r2SCAN meta-GGA run on La4Rh4Ge3 [C2/c] finished: mean Bader basin volume (La) = 21.7 Å³, mean Bader basin volume (Rh) = 21.9 Å³, mean Bader basin volume (Ge) = 20.4 Å³
MACE-MPA-0 (machine-learned potential) run on Ag2O3 [Fdd2], +2% biaxial strain parallel to (100) finished: energy relative to the unstrained cell = 3.308 meV/atom, mean in-plane stress, positive in tension = 1.915 GPa
r2SCAN+U run on Fe3TiO6 [P1] finished: density = 4.98 g/cm³, energy above competing phases = 11 meV/atom
r2SCAN meta-GGA run on Ca6HfO8 [Fm-3m] finished: specific heat at 300 K = 0.572 J/(g K)
DFT-LDA run on W2MoSe4Te2 [P3m1], (0001) biaxial strain, ε∥ = +1.5%, ε⊥ = 0 finished: electron effective mass = 0.38 electron masses
r2SCAN+rVV10 run on Ba2La4Sb3N2 [I4/mmm] finished: bulk modulus = 55 GPa
r2SCAN meta-GGA run on Ba2TaMoN5 [Cmc21], for T = 600 K finished: frequency below which heat is carried in 100 nm grains (50%) = 74 cm-1, frequency below which heat is carried in 100 nm grains (90%) = 459 cm-1
r2SCAN meta-GGA run on TiMn6Al5 [Immm] finished: shear modulus = 57 GPa
MS0 run on Ba5GaSi2 [Fmmm], La replacing Ba (La_Ba) (13-fold site), 1/20 substitution (remark: doubtful: it includes the strain energy of another functional's geometry) finished: substitution energy = -0.21 eV
r2SCAN+rVV10 run on Y3HgTe2 [P-3m1] finished: shear modulus = 32 GPa, Young's modulus = 82 GPa
r2SCAN meta-GGA run on KNa3Pa4O12 [Im-3] finished: nearest neighbours (Pa–O) = 2.18 Å, nearest neighbours (Na–O) = 2.41 Å, nearest neighbours (K–O) = 2.98 Å
r2SCAN+U+rVV10 run on NiTc2O8 [P-3m1] finished: density = 3.88 g/cm³, energy above competing phases = -92 meV/atom